Simulation summary

At the PBEsol level, Hg3Rb2S8Sn2 in P-1 shows a unit cell volume of 420.7 Å³ and a number of atoms in the cell of 15.
At the r2SCAN level, AsIn6P3Sb2 in P1 shows a unit cell volume of 349.0 Å³ and a number of formula units Z of 1.
At the PBEsol level, CuSc3Si2Zn3 in P-62m shows a unit cell volume of 142.5 Å³ and a number of formula units Z of 1.
According to HSE03, MgO6Pb2Ru in C2/m (remark: doubtful) has a unit cell volume (20 atoms) of 244.3 Å³.
At the PBEsol level, As4Ga5P in Imm2 shows a unit cell volume (20 atoms) of 442.5 Å³ and a volume per atom of 22.13 Å³.
According to SevenNet-0 (machine-learned potential), SnHfSi2S8 in Pmmm has a unit cell volume (12 atoms) of 252.1 Å³.
According to r2SCAN, Br6GaRbZn in P312 has a unit cell volume (Z = 1) of 300.5 Å³.
According to HSE06, La5P3Te in Cm has a unit cell volume (18 atoms) of 566.6 Å³.